First-principles data

| formula | symmetry | case | functional | remark | result |
|---|---|---|---|---|---|
| Cd31GeSe24S8 | Cm | (100) surface | r2SCAN | - | surface energy 0.33 J/m2 |
| rhombohedral AuCuPd2 | R-3m | - | r2SCAN | - | nearest neighbours (Pd–Cu) 2.60 Å; nearest neighbours (Au–Au) 2.79 Å |
| Bi5Cu4S10 | C2/m | (20-1) surface, ending in S over Bi | r2SCAN | - | work function 5.11 eV |
| ferroelectric LN | - | - | r2SCAN | - | electron effective mass 1.60 m_e |
| tetragonal Pd9V2Mg | P4/mmm | - | r²SCAN with spin–orbit coupling | - | magnetic anisotropy constant -0.098 MJ/m³; magnetic anisotropy energy -0.054 meV per magnetic atom |
| tetragonal CrAl6Ca4O16 | I-4 | - | r2SCAN | - | hole mass (in the ab plane) 11 m_e; hole mass (along c) 11 m_e |
| Mg3ZnPo4 | P-43m | - | r²SCAN with spin–orbit coupling | - | r2SCAN gap with the coupling 0.56 eV |
| cubic InNi4Ge3 | Im-3m | - | r²SCAN+rVV10 | - | density of states within about 0.2 eV of the Fermi level 0.439 states/eV per atom |
| hexagonal Ti6SiSb2 | P-62m | - | r2SCAN | - | states at the Fermi level per eV per atom of its element (Ti 3d) 0.56; states at the Fermi level per eV per atom of its element (Si 3p) 0.046; states at the Fermi level per eV per atom of its element (Sb 5s) 0.003; states at the Fermi level per eV per atom of its element (Sb 5p) 0.039 |
| rhombohedral ordered SnS0.2Se0.6Te0.2 | R3m | - | HSE06 | - | calculated band gap 0.32 eV |
| monoclinic Sn2TlKCl6 | C2/c | - | r²SCAN+rVV10 | - | band centre from the valence band top (filled shells, Sn 5s) -4.36 eV; electrons per atom (filled shells, Sn 5p) 1.4; electrons per atom (filled shells, Cl 3p) 5.5; band centre from the valence band top (filled shells, Cl 3p) -2.24 eV |
| triclinic MoO3Cl | P1 | - | HSE06 | - | calculated band gap 1.83 eV |
| monoclinic CeLiCsBr5 | C2/c | - | r²SCAN+U | - | mean Bader basin volume (Cs) 40.7 Å³; mean Bader basin volume (Li) 4.1 Å³; mean Bader basin volume (Ce) 21.1 Å³; mean Bader basin volume (Br) 45.8 Å³ |
| tetragonal ordered GaSb0.75As0.25 | I-42m | - | r²SCAN with spin–orbit coupling | The undoped crystal's own electrons and holes change the coefficient by 10 μV/K or more up to 10¹⁸ per cm³ at 600 K and up to 10¹⁹ at 900 K, and the second set's often at heavier doping and lower temperature too. Those values, of which some even have their sign reversed, hang on the gap, and on giving electrons and holes the same relaxation time. r2SCAN usually makes a gap too narrow. HSE06 gives these bands a gap of 0.73 eV | undoped conductivity over relaxation time (a, 300 K) 0.0013 ×10¹⁸ per Ω m s; undoped conductivity over relaxation time (a, 600 K) 0.10 ×10¹⁸ per Ω m s; undoped conductivity over relaxation time (a, 900 K) 0.65 ×10¹⁸ per Ω m s; undoped conductivity over relaxation time (c, 300 K) 0.0012 ×10¹⁸ per Ω m s; undoped conductivity over relaxation time (c, 600 K) 0.10 ×10¹⁸ per Ω m s; undoped conductivity over relaxation time (c, 900 K) 0.60 ×10¹⁸ per Ω m s |
| monoclinic Cs2SiS3 | C2/m | - | r²SCAN+rVV10 shifted to the HSE06 gap | - | refractive index at 589 nm (along b) 1.90; refractive index at 589 nm (at 23° from a) 1.99; refractive index at 589 nm (at 58° from c) 2.00 |
| Hf2ON2 | I4/mmm | N on O's site | r²SCAN with HSE06 band edges | - | zero phonon line (electron capture at charge 0) 2.15 eV; relaxation energy (electron capture at charge 0) 0.73 eV; mean phonon energy (electron capture at charge 0) 50 meV; lower bound on the Huang Rhys factor (electron capture at charge 0) 14.7; emission peak if radiative (electron capture at charge 0) 1.42 eV |